First-principles data

Compound & Symmetry & Theory & Remark & Result \\
\hline
orthorhombic GaMnCs2S4 & Fddd, No. 70 & r²SCAN+rVV10 & - & volume of the conventional unit cell (Z = 8) 1946 Å³ \\
hexagonal FeTaAs & P-62m, No. 189 & r2SCAN meta-GGA & doubtful: it relaxed to a cell whose proportions differ from the given one's by over 8% & volume of the conventional unit cell (9 atoms) 129.8 Å³ \\
cubic Tc2LaRbO6 & Fm-3m, No. 225 & r2SCAN meta-GGA & - & volume of the conventional unit cell 502.0 Å³; number of atoms in the cell 40 \\
rhombohedral Bi2Sc3N2 & R-3m, No. 166 & r²SCAN+D4 & - & volume of the conventional unit cell (hexagonal axes, 21 atoms) 389.8 Å³ \\
hexagonal NbVN2 & P-6m2, No. 187 & optB88-vdW & - & volume of the conventional unit cell (4 atoms) 39.84 Å³; volume per atom 9.961 Å³ \\
GeSnO4 & I41md & DFT (PBEsol) & - & volume of the conventional unit cell 260.2 Å³; number of formula units Z 4 \\
Ge2H4O2SSe & Pc & r²SCAN+D3(BJ) & - & volume of the conventional unit cell 286.6 Å³; number of atoms in the cell 20 \\
C16H14FeN6S4 & P-1 & r²SCAN+rVV10 & - & volume of the conventional unit cell (41 atoms) 482.6 Å³; volume per atom 11.77 Å³ \\
RuCo3Si8 & C2/m & DFT (PBE) & - & volume of the conventional unit cell (24 atoms) 321.6 Å³ \\
tetragonal Bi4AuIn3 & I-42m, No. 121 & vdW-DF & - & volume of the conventional unit cell (Z = 2) 663.3 Å³ \\
rhombohedral InScO3 & R3c, No. 161 & rSCAN & - & volume of the conventional unit cell (hexagonal axes, Z = 6) 367.3 Å³ \\
orthorhombic Ag4Ba4Cs & Pmmn, No. 59 & r²SCAN+rVV10 & - & volume of the conventional unit cell (Z = 2) 755.3 Å³ \\
trigonal VMnInF6 & P312, No. 149 & MACE-MPA-0 (machine-learned potential) & - & volume of the conventional unit cell 164.1 Å³; number of formula units Z 1; volume per atom 18.24 Å³ \\
rhombohedral InLiCs2Cl6 & R-3m, No. 166 & DFT (PBEsol) & - & volume of the conventional unit cell (hexagonal axes, Z = 6) 1642 Å³ \\
monoclinic Al2InNAs2 & Cm, No. 8 & r²SCAN-L & - & volume of the conventional unit cell 232.3 Å³; number of atoms in the cell 12 \\
tetragonal Ga3NbHf4 & I4/mmm, No. 139 & SG4 & - & volume of the conventional unit cell 289.9 Å³; number of formula units Z 2 \\
B2AsP & P-4m2 & HSE06 hybrid DFT & - & volume of the conventional unit cell 50.16 Å³; number of formula units Z 1 \\
double perovskite Ti2FeCaO6 & - & r²SCAN+U & - & volume of the conventional unit cell 426.0 Å³; number of atoms in the cell 40 \\
RhPt2Au & P4/mmm & r2SCAN meta-GGA & - & volume of the conventional unit cell (4 atoms) 62.24 Å³ \\
trigonal ordered W0.5Mo0.5S1.75Te0.25 & P3m1, No. 156 & GFN1-xTB (tight binding) & - & volume of the conventional unit cell 208.8 Å³; number of atoms in the cell 12 \\
In2RuMoSe6 & P1 & r²SCAN+rVV10 & - & volume of the conventional unit cell 1464 Å³; number of formula units Z 6 \\
monoclinic SnTi2Pb3O9 & Cm, No. 8 & DFT (PBEsol) & - & volume of the conventional unit cell (30 atoms) 385.1 Å³; volume per atom 12.84 Å³ \\
monoclinic Ni2Mg3Ca2 & C2/m, No. 12 & r2SCAN meta-GGA & - & volume of the conventional unit cell (Z = 2) 300.0 Å³; volume per atom 21.43 Å³ \\
orthorhombic ordered Ba0.5Sr0.5ZrO3 & Cmmm, No. 65 & rigid-ion Morse (force field) & - & volume of the conventional unit cell 291.4 Å³; number of atoms in the cell 20; volume per atom 14.57 Å³ \\